Calculated properties

r²SCAN gives Fe2Co (Cmcm) a states at the Fermi level of 0.35 per eV per atom.
r²SCAN predicts that CoScTe (F-43m) has a rms displacement along one axis at 298 K (Co) of 0.070 Å, a rms displacement along one axis at 298 K (Sc) of 0.070 Å and a rms displacement along one axis at 298 K (Te) of 0.063 Å.
PBEsol gives ordered LiSn0.5Ge0.5Br3 (R3) a static permittivity of 21.6.
PET-OMat-S (machine-learned potential) predicts that Co2In3Mn (P4/mmm) has an energy of formation of 0.16 eV/atom.
r²SCAN gives Li6Nb2O7 (P-1) a density of 3.82 g/cm³, an energy above competing phases of 67 meV/atom and a cohesive energy of 5.24 eV/atom.
AK13 gives Mg3S2Te4Zn3 (P3m1) a mean electron mass of 0.45 m_e.
MS-B86bl predicts that Bi2NTi6 (P-3m1) has a density of states within about 0.4 eV of the Fermi level of 0.995 states/eV per atom.
r²SCAN+rVV10 gives tetragonal BaSrTi2O6(110) [perovskite (100)] deposited on orthorhombic InGaN2(100) [wurtzite (11-20)] a work of separation of 2.74 J/m², a shortest distance across of 1.97 Å and an interface dipole of 0.233 eV.
r²SCAN+rVV10 with HSE06 band edges predicts that a V_I center in I5Rb3Tl2 (C2/m) (Wyckoff site 2c, atomic coordinates 0, 0, 0.5) has a transition level above valence band (+1/0) of 2.72 eV, a transition level below conduction band (+1/0) of 1.08 eV, a transition level above valence band (0/-1) of 3.19 eV and a transition level below conduction band (0/-1) of 0.61 eV.
r²SCAN predicts that Ga migration by the vacancy mechanism in ZrO2 (P21/c) (monoclinic, on Zr's site, paired with a vacancy of Zr, charge -5) (remark: The guest and the vacancy have formal charges of one sign, so they may repel, and be kept together only by the definition) has a migration barrier (along [0 1 0]) of 2.51 eV, a top of the highest hop in which the guest moves of 1.35 eV, a upper bound on the migration barrier (within the (1 0 0) plane) of 2.71 eV and a upper bound on the migration barrier (in all three dimensions) of 3.02 eV.
r²SCAN+rVV10 with HSE06 band edges predicts that an Al_Sn center in Ag2CdS2Se2Sn (Fmm2) (at the chemical potential limit most favorable to the defect) has a formation energy with Fermi level in mid gap of 0.65 eV.
r²SCAN gives BiO2Tb2 (I4/mmm) a volume of 20.4 Å³/atom.
r²SCAN+rVV10 gives C20H32CdN4O6S2 (P-1) a distance to the next valence band of 0.24 eV.
r²SCAN predicts that Cu2GaSc2 (P4/mbm) has an electrons per atom (filled shells, Ga 4p) of 2.8 and a band centre from the Fermi level (filled shells, Ga 4p) of -2.41 eV.
PBE0, of the electrons alone, at long wavelengths gives CsCl-type AgF a birefringence of 0.000 and a refractive index of 1.937. Experiment gives AgF (phase not stated) a refractive index of 1.73 (extrapolated to infinite wavelength).
r²SCAN+rVV10 predicts that cubic Cs(110) deposited on cubic PbF2(110) (remark: this method failed a lab check: work of separation) has a work of separation of 0.447 J/m².
r²SCAN+rVV10 predicts that Bi2CY4 (I4/mmm) has an electrons per atom (filled shells, Y 4d) of 2.0, an electrons per atom (filled shells, C 2p) of 3.3, a band centre from the Fermi level (filled shells, C 2p) of -2.79 eV, an electrons per atom (filled shells, Bi 6s) of 1.6, a band centre from the Fermi level (filled shells, Bi 6s) of -11.65 eV and an electrons per atom (filled shells, Bi 6p) of 3.8.
r²SCAN gives ClCu6InO8 (Fm-3m) an energy of formation of -0.97 eV/atom.
r²SCAN with HSE06 band edges gives an Al_Cu center in AlCuGeS4 (I-4) a unpaired electrons (charge +2) of 0.00, a unpaired electrons (charge +1) of 1, a unpaired electrons (charge 0) of 0.00, a unpaired electrons (charge -1) of 1 and a unpaired electrons (charge -2) of 0.00.
PBEsol predicts that Nb5Si (Cmmm) (in the Nb5Ga lattice) has a lowest optical phonon at the zone centre (negative if imaginary) of 75.97 cm⁻¹.
r²SCAN gives Fr3Ru2O8 (R-3m) a site moments (Ru) of 0.59 μB.
r²SCAN+rVV10 predicts that tetragonal TaNi2(112) deposited on tetragonal Ta2Ni(211) has a work of separation of 5.25 J/m², a shortest distance across of 2.32 Å and a contact potential of -0.00484 eV.
OFR2 gives GaSnTi6 (Pmm2) a calculated band gap of 0.00 eV.
r²SCAN gives the B2C2Y(1 0 0) surface (P4/mbm) (terminated by a half layer of Y over B) a surface energy of 2.31 J/m2.
r²SCAN+rVV10 gives C14H8F6N2 (P2_1/c) a field gradient Vzz (N) of -11.2 ×10²¹ V/m², a field gradient's asymmetry (N) of 0.33, a quadrupole coupling size (N) of 5.52 MHz and a highest NQR line (N) of 4.59 MHz.
r²SCAN predicts that a neutral V_P center in P14Sr3 (P2_1/c) (4e site (0.39, 0.68, 0.55), under P-rich conditions) has a unrelaxed formation energy of 1.83 eV and a change of net moment of 1 μB.
r²SCAN gives AgRu3Sc4 (R-3m) an electrons per atom (filled shells, Sc 3d) of 1.8, a band centre from the Fermi level (filled shells, Sc 3d) of -1.89 eV, an electrons per atom (filled shells, Ru 4d) of 7.6, a band centre from the Fermi level (filled shells, Ru 4d) of -1.82 eV, an electrons per atom (filled shells, Ag 4d) of 9.7 and a band centre from the Fermi level (filled shells, Ag 4d) of -5.58 eV.
r²SCAN+rVV10 gives BaBr8Ga2Pa (P2/m) an energy above hull of 111 meV/atom, a cohesive energy of 3.69 eV/atom, a density of 4.28 g/cm³ and a formation energy with spin-orbit coupling of -1.438 eV/atom.
r²SCAN predicts that AsCoLa (I4_1md) (in the LaRhAs lattice) has a lowest optical phonon at the zone centre (negative if imaginary) of 80.89 cm⁻¹.
PET-OMat-S (machine-learned potential) predicts that AlCNb2 (R3m) (in the Nb2GaC lattice) has a lowest optical phonon at the zone centre (negative if imaginary) of 183.7 cm⁻¹.
GAM predicts that N2PTl (Fd-3m) has an energy of formation of 0.07 eV/atom.
DD-RSH-CAM gives a V_O center in Bi3InO6 (R-3) (at (0.06, 0.2, 0.39), Wyckoff 18f) (remark: further charges may be stable) a transition level above valence band (+2/0) of 2.49 eV and a transition level below conduction band (+2/0) of 1.52 eV.